[r2SCAN] Sb in place of Si at the interface of TiSi(101) on Si(001), 1.69×10¹⁴ per cm² (remark: a nearly equal site gives another shift; an idealized interface; this method failed its lab check): dopant segregation energy (interface minus Si bulk) = -0.76 eV, bulk-to-interface segregation energy ΔE_seg (TiSi bulk reference) = -1.34 eV, energy to move the dopant from the silicon interior to the TiSi interior = 0.58 eV, ΔSBH for electrons (doped − undoped) = -0.34 eV
[r2SCAN] Ni8Ir (I4/mmm): ε′(633 nm) = -15, imaginary dielectric function ε_2(633 nm) = 25